r2SCAN meta-GGA run on cesium mercury fluoride (CsHg2F8) in No. 71 finished: average partial charge on cesium by Bader partitioning = 0.96 e, average partial charge on mercury by Bader partitioning = 1.74 e, average partial charge on fluorine by Bader partitioning = -0.56 e
HSE06+SOC run on Ag2GaBS4 in I-4, electrons finished: (S²σ/τ)_max at T = 900 K subject to abs(S) ≥ 100 μV/K = 9.6 ×10¹⁰ W/(m K² s)
HSE06 hybrid DFT run on barium neodymium cobalt sulfide (BaNd2CoS5) in No. 140 finished: electronic contribution to the dielectric constant = 6.45, refraction index = 2.54, refractive index anisotropy (Δn) = 0.025, normal-incidence reflectance below the band gap = 0.189, clamped-ion polarisability = 32.3 Å³ per formula unit
r2SCAN meta-GGA run on InAl2BP4 in No. 160, fixed InAl2BAs4 cell finished: calculated direct band gap = 0.352 eV
r2SCAN+rVV10 run on C15H17ClN2O in No. 2 finished: C24 = 2.3 GPa, C25 = -0.5 GPa, C26 = -1.6 GPa, C34 = 0.1 GPa, C35 = 2.3 GPa, C36 = -0.8 GPa
r2SCAN+U run on copper chromium fluoride (Cu3CrF8) in No. 5 finished: principal component of the electric field gradient at the chromium site = -2.55 ×10²¹ V/m², asymmetry parameter of the electric field gradient at Cr = 0.13, unsigned quadrupole coupling constant (QCC) of Cr = 9.24 MHz, highest Cr NQR frequency = 4.63 MHz
r2SCAN meta-GGA run on Sc-Ni-Rh compound Sc5Ni4Rh in No. 123 finished: B0 = 123 GPa
r2SCAN meta-GGA run on barium magnesium gallium phosphide (Ba2MgGa2P4) in No. 12 finished: unsigned quadrupole coupling constant (QCC) of Mg = 14.4 MHz, highest Mg NQR frequency = 4.33 MHz, principal component of the electric field gradient at the gallium site = -5.92 ×10²¹ V/m², asymmetry parameter of the electric field gradient at Ga = 0.90, unsigned quadrupole coupling constant (QCC) of Ga = 24.5 MHz, highest Ga NQR frequency = 13.8 MHz